formula; functional; remark; constant-volume specific heat (harmonic approximation, 500 K) [J/(g K)]; constant-volume specific heat (harmonic approximation, 600 K) [J/(g K)]
melt-quenched amorphous Se50Te45As5; r2SCAN+rVV10; a learned potential made the glass; 0.245; 0.246